Simulation summary

Within HSE06, Li in an interstitial position in orthorhombic bismuthyl nitrate (No. 54) is found to have a transition level above valence band (+1/0) of 3.39 eV and a transition level below conduction band (+1/0) of 0.71 eV.

trigonal BaHfN2O8 (No. 147) was studied in r2SCAN (remark: doubtful), where its electron effective mass equals 2.97 m_e.

Within r2SCAN, orthorhombic yttrium nickelate (No. 62) is found to have a magnetisation of 0.22 T.

K2CuAuI6 (I4/mmm) was studied in r2SCAN+rVV10, where its electrons per atom (filled shells, I 5p) equals 5.4 and its band centre from the valence band top (filled shells, I 5p) equals -1.95 eV.